DFT results

| Compound | Space group | System | Functional | Remark | Result |
|---|---|---|---|---|---|
| ordered ScMg₁.₅Zn₁.₅ | R3m, rhombohedral | - | r2SCAN | - | average volume of scandium atoms by Bader partitioning 13.5 Å3; average volume of magnesium atoms by Bader partitioning 8.3 Å3; average volume of zinc atoms by Bader partitioning 32.2 Å3 |
| monoclinic ZrO₂ | - | silicon-yttrium pair (SiZr–YZr) | r2SCAN | some electrons of Si_Zr–Y_Zr(-3) may be the host's own | metastable trap level Et − Ev (2−/3−) 4.42 eV |
| Sr3Al2Ge2 | Immm | - | r2SCAN | - | T_lum (film thickness 10 nm) 28 %; hyperbolic bandwidth 0.36 eV; mean interband ε″ (800–2500 nm) 7.3 |
| schafarzikite-type MgSb₂O₄ | - | nickel replacing magnesium (NiMg) | r2SCAN with HSE06 band edges | - | E_ZPL (electron capture, initial charge +1) 2.75 eV; dFC (electron capture, initial charge state +1) 0.95 eV; mean phonon energy of the q → q − 1 electron-capture transition with q = +1 68 meV; lower bound on the Huang–Rhys factor S for electron capture in charge state +1 13.8; classical electron capture barrier ΔEb (initial charge +1) 0.87 eV; emission peak energy for radiative electron capture in charge state +1 1.81 eV |
| BaPdS₂ | Cmcm, orthorhombic | - | r2SCAN+rVV10 | - | stiffness coefficient c11 87.9 GPa; stiffness coefficient c12 34.2 GPa; stiffness coefficient c13 24.0 GPa; stiffness coefficient c22 94.2 GPa; stiffness coefficient c23 27.1 GPa; stiffness coefficient c33 87.2 GPa |
| La₂PdZn₄Ga₃ | P4̄m2, tetragonal | - | r2SCAN | - | DOS(EF) 0.39 per eV per atom |
| Na14Mg2Te9 | P-3 | - | r2SCAN+rVV10 | - | distance to the convex hull 7 meV atom⁻¹; energy of cohesion 2.77 eV per atom; ρ 3.07 g/cm^3; heat of formation with spin-orbit effects included -1.084 eV per atom |
| Ba₂CuGa₃ | Pmm2, orthorhombic | - | r2SCAN | - | calculated bandgap 0.0 eV |